Calculated properties

Task: estimate the r²SCAN+rVV10 result for SrCaPCl [P3m1].
Answer: unit-cell volume (4 atoms) 123.1 Å³

Q: What does r²SCAN+rVV10 give for cotunnite-type PbBr2 [Pnma]?
A: The conventional cell volume (12 atoms) is 362.4 Å³.

Q: What does r²SCAN+U give for La2NiO4 [I4/mmm]?
A: The unit-cell volume is 189.0 Å³ and the number of atoms in the cell is 14.

Task: estimate the GGA-PBE result for ScGaN2 [P3m1].
Answer: cell volume V (4 atoms) 52.77 Å³

Q: What does GGA-PBEsol give for Ba₂SbTaO₆ [No. 12]?
A: The cell volume is 301.8 Å³ and the number of atoms in the cell is 20.

Q: What does HSE give for TiGe4O10 [P-1]?
A: The conventional cell volume (30 atoms) is 284.7 Å³.

Task: estimate the GGA-PBE result for molybdenum (Mo).
Answer: cell volume (2 atoms) 31.53 Å³

Task: estimate the PET-OMAD-S (machine-learned potential) result for zinc-blende CdTe [F-43m].
Answer: unit cell volume (Z = 4) 274.1 Å³

Task: estimate the r²SCAN result for YAu₄Ga [No. 65].
Answer: cell volume 234.7 Å³ and number of atoms in the cell 12

Task: estimate the B3LYP result for CaFeS₂O₈ [No. 12].
Answer: cell volume V (Z = 2) 317.0 Å³

Q: What does SevenNet-0 (machine-learned potential) give for AlB2-type MgB2 [P6/mmm]?
A: The cell volume is 28.82 Å³, the number of atoms in the cell is 3 and the volume per atom is 9.607 Å³.

Q: What does LDA give for SnO2 [P3221]?
A: The unit cell volume is 130.5 Å³ and the number of atoms in the cell is 9.

Q: What does r²SCAN give for MgNb₂Ru₅B₂ [No. 127]?
A: The volume of the conventional unit cell is 259.8 Å³ and the number of atoms in the cell is 20.

Q: What does GGA-PBEsol give for CdI2-type manganese(II) iodide?
A: The volume of the conventional unit cell is 97.68 Å³, the number of formula units Z is 1 and the volume per atom is 32.56 Å³.

Q: What does r²SCAN give for Rb₃PbLa₄Ta₅O₂₁ [No. 11]?
A: The volume of the conventional unit cell (Z = 2) is 1136 Å³.

Q: What does r²SCAN give for Cd₄TeSe₂S [No. 111]?
A: The unit-cell volume (8 atoms) is 235.9 Å³.

Task: estimate the GGA-PBE result for Ti₂ReB₆ [No. 187].
Answer: unit cell volume 82.89 Å³, number of formula units Z 1 and volume per atom 9.210 Å³

Q: What does HSE give for TiRh3 [Pm-3m]?
A: The cell volume (Z = 1) is 54.96 Å³.

Task: estimate the LDA result for ZnGePAs [No. 160].
Answer: cell volume V (hexagonal axes) 246.9 Å³ and number of atoms in the cell 12

Q: What does PET-OMat-S (machine-learned potential) give for TiMoSi [No. 109]?
A: The volume of the conventional unit cell (Z = 4) is 196.2 Å³.

Task: estimate the r²SCAN+U result for Gd3TiO6 [R-3].
Answer: cell volume (hexagonal axes) 864.0 Å³ and number of formula units Z 6

Q: What does GGA-PBEsol give for In₃Al₃Sb₃PAs₂ [No. 8]?
A: The cell volume V is 668.4 Å³ and the number of formula units Z is 2.

Q: What does GGA-PBEsol give for Ti2InB2 [Cmmm]?
A: The unit cell volume (Z = 2) is 123.1 Å³.

Q: What does r²SCAN give for Nb₁₁Tc₆H [No. 119]?
A: The conventional cell volume (36 atoms) is 571.7 Å³.

Q: What does MACE-MPA-0 (machine-learned potential) give for WNbCN [No. 160]?
A: The unit cell volume (hexagonal axes, Z = 3) is 129.4 Å³.

Task: estimate the GGA-PBEsol result for Pb₂HfZrO₆ [No. 123].
Answer: conventional cell volume 140.4 Å³ and number of formula units Z 1

Q: What does GGA-PBEsol give for Ga₂TeS [No. 166]?
A: The unit cell volume (hexagonal axes, 12 atoms) is 249.8 Å³.

Task: estimate the HSE result for Ga₃NP₂ [No. 21].
Answer: cell volume 407.2 Å³ and number of formula units Z 4

Task: estimate the HSE12s result for A15 Ta₃Au.
Answer: volume of the unit cell 141.7 Å³ and number of atoms in the cell 8

Q: What does LDA give for CsRb₂Cr₃Se₆ [No. 8]?
A: The unit-cell volume (24 atoms) is 568.4 Å³ and the volume per atom is 23.68 Å³.

Task: estimate the r²SCAN+rVV10 result for C12H28Cl2CuN4O10 [P-1].
Answer: unit cell volume (Z = 1) 460.0 Å³

Q: What does PET-OMAD-S (machine-learned potential) give for Sn₂GeTe₂Se₂ [No. 12]?
A: The volume of the unit cell is 383.5 Å³ and the number of formula units Z is 2.